Calculated properties

At the PBEsol level, ordered NbSn$_{0.5}$Si$_{0.5}$As (space group No. 11) (m/n superlattice, m = 2, n = 2) shows a formation energy of -0.41 eV per atom. According to r2SCAN with spin–orbit coupling, valence-band holes in Ba$_{2}$LiSi$_{3}$ (space group No. 70) (remark: The undoped crystal's own electrons and holes change the coefficient by 10 μV/K or more up to 10¹⁹ per cm³ at 300 K, up to 10²⁰ at 600 K and up to 10²¹ at 900 K, and the second set's often at heavier doping and lower temperature too. Those values, of which some even have their sign reversed, hang on the gap, and on giving electrons and holes the same relaxation time. r2SCAN usually makes a gap too narrow. HSE06 gives these bands a gap of 0.34 eV) has a highest power factor over relaxation time (600 K) of 13 ×10¹⁰ W/(m K² s) and a highest power factor over relaxation time (900 K) of 12 ×10¹⁰ W/(m K² s). According to r²SCAN, RbSrBiBr6 (space group P312) has a lowest optical phonon at the zone centre (negative if imaginary) of 13.80 cm⁻¹, a mean electronic relative permittivity of 3.005, a long-wavelength refractive index (mean over directions) of 1.734 and a birefringence (extraordinary less ordinary index) of -0.087. According to r2SCAN+U, WGaSrO$_{5}$ (space group No. 15) has a mean electron effective mass of 2.50 electron masses.